First-principles data

We ran r2SCAN+rVV10 on Tl₂AgCuSe₄ (I4̄) and found that its elastic stiffness C11 is 63.5 GPa, its elastic stiffness C12 is 49.0 GPa, its elastic stiffness C13 is 48.1 GPa, its elastic stiffness C33 is 66.5 GPa, its elastic stiffness C44 is 20.8 GPa and its elastic stiffness C66 is 23.1 GPa.